When BaMo2O14P3 (Cc, monoclinic) is calculated with r2SCAN+U and HSE06 (remark: signs depend on the cell's orientation), the d31 is -0.1 pC/N, the d32 is -0.5 pC/N, the d33 is -0.2 pC/N and the d35 is 2.4 pC/N.
When GeVO4 (Cmmm, orthorhombic) (temp. 300 K) is calculated with r2SCAN+U, the lattice contribution to the thermal conductivity along a within one grain of size 100 nm is 13 W/m-K, the κL along b in a single 100 nm grain is 17 W/m-K and the lattice thermal conductivity κL of an individual 100 nm crystallite along the c axis is 23 W/m-K.
We ran r2SCAN+rVV10 on WTi2O7 (C2/m, monoclinic) and found that its mean atomic volume is 12.5 Å³ per atom.
In the lab, MgB2H8 (γ, Ia-3d) shows a density of 0.55 g/cm³. When MgB2H8 (F222, orthorhombic) is calculated with r²SCAN, the ΔE_hull is 0.0 meV atom⁻¹, the cohesive energy (E_coh) is 3.23 eV per atom and the mass density is 0.54 g/cm³.
We ran r2SCAN with HSE06 band edges on a Zn-on-As antisite defect in Zn2CaAs2 (P-3m1, trigonal) (in the growth limit that most favours this defect) and found that its formation energy with the Fermi level at midgap is 2.09 eV.
When a (101)-oriented Y3C4 surface (P4/mnc, tetragonal) (terminated by YC over C (out of YC), C and YC and, on the other side, terminated by Y (out of YC) over C) is calculated with r²SCAN, the mean E_surf is 1.42 J/m² and the average isotropic surface stress (positive = tensile) is 0.6 N/m.
We ran r2SCAN with spin–orbit coupling on Ag3PSe4 (Pmn21, orthorhombic) (remark: The undoped crystal's own electrons and holes change the coefficient by 10 μV/K or more up to 10¹⁹ per cm³ at 900 K, and the second set's often at heavier doping and lower temperature too. Those values hang on the gap, and on giving electrons and holes the same relaxation time. r2SCAN usually makes a gap too narrow. HSE06 gives these bands a gap of 1.40 eV) and found that its intrinsic a-axis conductivity normalised by the relaxation time τ at 600 K is 0.0027 ×10¹⁸ per Ω m s, its intrinsic a-axis conductivity normalised by the relaxation time τ at 900 K is 0.071 ×10¹⁸ per Ω m s, its undoped electrical conductivity over relaxation time along the b axis at 600 K is 0.0019 ×10¹⁸ per Ω m s, its undoped electrical conductivity over relaxation time along the b axis at 900 K is 0.049 ×10¹⁸ per Ω m s, its undoped electrical conductivity over relaxation time along the c axis at 600 K is 0.0018 ×10¹⁸ per Ω m s and its undoped electrical conductivity over relaxation time along the c axis at 900 K is 0.042 ×10¹⁸ per Ω m s.
We ran r2SCAN with HSE06 band edges on N substituting for O in BeSeO3·H2O (P212121, orthorhombic) (4a (0.09, 0.09, 0.08), allowed μi giving the lowest defect ΔHf) and found that its E_f(q = +1, EF = E_VBM) is 3.95 eV, its E_f(q = 0, EF = E_VBM) is 4.36 eV and its E_f(q = -1, EF = E_VBM) is 6.66 eV.